## Bi2InS4Cl (space group C2/m)
HSE06 hybrid DFT results
computed smallest valence-to-conduction band separation at the same k-point: 2.41 eV
bandgap calculated with spin–orbit coupling (SOC): 2.09 eV
computed smallest direct gap including spin–orbit coupling (SOC): 2.16 eV

## Rb2PaF6 (space group P4_2/mnm, #136)
HSE06 hybrid DFT results
computed smallest valence-to-conduction band separation at the same k-point: 2.93 eV

## TiVO3 (space group R-3)
HSE06 hybrid DFT results
computed smallest valence-to-conduction band separation at the same k-point: 1.91 eV

## CaCoCrWSe6 (space group P-1, #2)
r2SCAN meta-GGA results
computed smallest valence-to-conduction band separation at the same k-point: 0.43 eV

## LiGa2Al4SnAs7 (space group R3m)
HSE06 hybrid DFT results
computed smallest valence-to-conduction band separation at the same k-point: 1.95 eV

## C26H32Cl2N4NiO2 (space group P-1, #2)
r²SCAN+rVV10 results
computed smallest valence-to-conduction band separation at the same k-point: 2.82 eV

## BaLuFe4O7 (space group P2_1, #4)
HSE06 hybrid DFT results
computed smallest valence-to-conduction band separation at the same k-point: 2.33 eV

## alpha-AlF3 (space group R-3c)
r2SCAN meta-GGA results
computed smallest valence-to-conduction band separation at the same k-point: 9.08 eV
lab value: band gap = 11.0 eV (approximate value)